Within MACE-MPA-0 (machine-learned potential), SnSi₃Ge₄ (#115) is found to have a unit-cell volume of 186.6 Å³, a number of formula units Z of 1 and a volume per atom of 23.33 Å³. Within DFT (r2SCAN), Si₈C₂Sn₅Ge (#121) is found to have a unit-cell volume of 689.8 Å³ and a number of formula units Z of 2. Within DFT (r2SCAN), ZnMg₃Se₄ (#215) is found to have a unit-cell volume of 203.1 Å³ and a number of formula units Z of 1. AlMo (C2/m) was studied in hybrid DFT (HSE06), where its unit-cell volume equals 181.0 Å³, its number of atoms in the cell equals 12 and its volume per atom equals 15.08 Å³. Within DFT (PBEsol), hexagonal-diamond germanium is found to have a unit-cell volume (4 atoms) of 91.15 Å³. Within r2SCAN+D4, Cd₂SbBr₂ (#4) is found to have a unit-cell volume (20 atoms) of 631.2 Å³. Within r2SCAN+rVV10, ZrNi4Zn (F-43m) is found to have a unit-cell volume of 299.3 Å³, a number of atoms in the cell of 24 and a volume per atom of 12.47 Å³. VTaTi₂C₂ (#8) was studied in hybrid DFT (HSE06), where its unit-cell volume (Z = 2) equals 151.7 Å³. Within vdW-DF-cx, SnHf₂S₆ (#2) is found to have a unit-cell volume of 198.2 Å³, a number of atoms in the cell of 9 and a volume per atom of 22.02 Å³. Within DFT (r2SCAN), WCs₃O₃N (#198) is found to have a unit-cell volume (Z = 4) of 800.0 Å³ and a volume per atom of 25.00 Å³. In₄NAs₂Bi (#156) was studied in DFT-LDA, where its unit-cell volume (Z = 1) equals 208.9 Å³. Within revPBE, Cu₂NbTi (#47) is found to have a unit-cell volume (Z = 1) of 59.67 Å³ and a volume per atom of 14.92 Å³. UBaO₂Br₆ (#1) was studied in DFT (r2SCAN), where its unit-cell volume equals 335.0 Å³ and its number of atoms in the cell equals 10. BaSiO3 (P212121) was studied in rigid-ion Morse (force field), where its unit-cell volume equals 329.2 Å³ and its number of formula units Z equals 4. NbAlScLiO₆ (#6) was studied in DFT (PBEsol), where its unit-cell volume (10 atoms) equals 121.7 Å³. Within r2SCAN+D3(BJ), PtTiS₃Se (#156) is found to have a unit-cell volume of 119.2 Å³ and a number of formula units Z of 1. Within DFT (PBEsol), Pb₃Ge₅ (#25) is found to have a unit-cell volume (8 atoms) of 233.1 Å³ and a volume per atom of 29.14 Å³. Within DFT (r2SCAN), WGa₂N₄ (#33) is found to have a unit-cell volume of 372.4 Å³, a number of formula units Z of 4 and a volume per atom of 13.30 Å³. Within DFT (r2SCAN), platinum monogermanide (#198) is found to have a unit-cell volume of 131.9 Å³ and a number of atoms in the cell of 8. AlPt₂CaSr (#44) was studied in DFT (PBEsol), where its unit-cell volume equals 220.0 Å³ and its number of formula units Z equals 2. Within r2SCAN+U, manganese(IV) sulfate (#146) is found to have a unit-cell volume (hexagonal axes) of 1219 Å³ and a number of atoms in the cell of 99. Al₇Ag₂Y₃ (#166) was studied in vdW-DF2, where its unit-cell volume (hexagonal axes) equals 733.8 Å³ and its number of formula units Z equals 3. BaAuSb (P63/mmc) was studied in DFT (r2SCAN), where its unit-cell volume equals 187.7 Å³ and its number of atoms in the cell equals 6. GaIn₅Sb₆ (#8) was studied in DFT (PBE), where its unit-cell volume equals 848.9 Å³ and its number of formula units Z equals 2. Al₂ZrSr₃O₉ (#164) was studied in MACE-MPA-0 (machine-learned potential), where its unit-cell volume (15 atoms) equals 185.9 Å³. Within WC, Cd₂AsCl (#160) is found to have a unit-cell volume (hexagonal axes) of 333.9 Å³ and a number of atoms in the cell of 12. Within DFT (r2SCAN), Ba3CaGeN4 (P21/c) is found to have a unit-cell volume (36 atoms) of 714.6 Å³ and a volume per atom of 19.85 Å³. Within DFT (PBEsol), Tl₄Cs₄Te₄SeS (#2) is found to have a unit-cell volume of 576.4 Å³, a number of atoms in the cell of 14 and a volume per atom of 41.17 Å³. rock-salt calcium oxide (#225) was studied in DFT (r2SCAN), where its unit-cell volume (Z = 4) equals 110.0 Å³. Ga₂MgSiSb₄ (#121) was studied in r2SCAN+D3(BJ)-ATM, where its unit-cell volume equals 467.0 Å³ and its number of formula units Z equals 2. W₂TaTi (#216) was studied in r2SCAN+SOC, where its unit-cell volume equals 261.7 Å³ and its number of atoms in the cell equals 16. Within DFT (r2SCAN), lanthanum oxide (#62) is found to have a unit-cell volume of 318.6 Å³, a number of formula units Z of 4 and a volume per atom of 15.93 Å³.